r2SCAN meta-GGA gives IrNbTaHf in F4̄3m, cubic an energy above the convex hull of 90 meV atom⁻¹, an E_coh of 7.45 eV atom⁻¹, a DOS at EF of 0.86 per eV per atom, a Sommerfeld parameter γ from the bare DOS at EF of 8.12 mJ/(mol K²), a theoretical density of 15.51 g/cm^3 and a formation energy with SOC of -0.497 eV atom⁻¹. r2SCAN meta-GGA gives Al₄Co in Cmmm, orthorhombic an energy above the convex hull of 72 meV atom⁻¹, an E_coh of 4.05 eV atom⁻¹, a DOS at EF of 0.20 per eV per atom, a Sommerfeld parameter γ from the bare DOS at EF of 2.40 mJ/(mol K²) and a theoretical density of 3.71 g/cm^3. r2SCAN meta-GGA gives Rh₂Cs₃O₆ in R3̄, rhombohedral an energy above the convex hull of 0.0 meV atom⁻¹, an E_coh of 3.96 eV atom⁻¹, a DOS at EF of 0.11 per eV per atom, a Sommerfeld parameter γ from the bare DOS at EF of 2.9 mJ/(mol K²) and a theoretical density of 5.41 g/cm^3. r2SCAN meta-GGA gives GaCuPtMg₃Y₃ in P6̄, hexagonal an energy above the convex hull of 15 meV atom⁻¹, an E_coh of 3.92 eV atom⁻¹, a DOS at EF of 0.82 per eV per atom, a Sommerfeld parameter γ from the bare DOS at EF of 17.46 mJ/(mol K²), a theoretical density of 5.66 g/cm^3 and a formation energy with SOC of -0.599 eV atom⁻¹. r2SCAN meta-GGA gives PdLaGe₂ in Immm, orthorhombic an energy above the convex hull of 30 meV atom⁻¹, an E_coh of 4.80 eV atom⁻¹, a DOS at EF of 0.36 per eV per atom, a Sommerfeld parameter γ from the bare DOS at EF of 3.40 mJ/(mol K²) and a theoretical density of 7.73 g/cm^3. r2SCAN meta-GGA predicts that IrNi₂W in I4̄m2, tetragonal has an energy above the convex hull of 29 meV atom⁻¹, an E_coh of 6.28 eV atom⁻¹, a DOS at EF of 0.61 per eV per atom, a Sommerfeld parameter γ from the bare DOS at EF of 5.72 mJ/(mol K²), a theoretical density of 16.15 g/cm^3 and a formation energy with SOC of -0.186 eV atom⁻¹. r2SCAN meta-GGA gives CuYLa in I4mm, tetragonal an energy above the convex hull of 80 meV atom⁻¹, an E_coh of 4.06 eV atom⁻¹, a DOS at EF of 1.04 per eV per atom, a Sommerfeld parameter γ from the bare DOS at EF of 7.35 mJ/(mol K²) and a theoretical density of 5.90 g/cm^3. r²SCAN+rVV10 predicts that Hg₂NaF₆ in C2/m, monoclinic has an energy above the convex hull of 108 meV atom⁻¹, an E_coh of 2.62 eV atom⁻¹, a DOS at EF of 0.35 per eV per atom, a Sommerfeld parameter γ from the bare DOS at EF of 7.29 mJ/(mol K²), a theoretical density of 6.21 g/cm^3 and a formation energy with SOC of -1.741 eV atom⁻¹. r2SCAN meta-GGA gives Al₂RuTa₃C in Fd3̄m, cubic an energy above the convex hull of 0.0 meV atom⁻¹, an E_coh of 7.13 eV atom⁻¹, a DOS at EF of 0.29 per eV per atom, a Sommerfeld parameter γ from the bare DOS at EF of 4.76 mJ/(mol K²), a theoretical density of 11.85 g/cm^3 and a formation energy with SOC of -0.713 eV atom⁻¹. r2SCAN meta-GGA gives Ga₂PdSrGe in Cmcm, orthorhombic an energy above the convex hull of 0.0 meV atom⁻¹, an E_coh of 3.76 eV atom⁻¹, a DOS at EF of 0.29 per eV per atom, a Sommerfeld parameter γ from the bare DOS at EF of 3.40 mJ/(mol K²) and a theoretical density of 6.69 g/cm^3. r2SCAN meta-GGA predicts that CaAg2Sn3 in Immm has an energy above the convex hull of 111 meV atom⁻¹, an E_coh of 3.11 eV atom⁻¹, a DOS at EF of 0.39 per eV per atom, a Sommerfeld parameter γ from the bare DOS at EF of 5.46 mJ/(mol K²), a theoretical density of 6.93 g/cm^3 and a formation energy with SOC of -0.170 eV atom⁻¹. r2SCAN meta-GGA gives Zn₆NiCo in I4/mmm, tetragonal an energy above the convex hull of 82 meV atom⁻¹, an E_coh of 2.34 eV atom⁻¹, a DOS at EF of 0.29 per eV per atom, a Sommerfeld parameter γ from the bare DOS at EF of 5.44 mJ/(mol K²) and a theoretical density of 8.21 g/cm^3.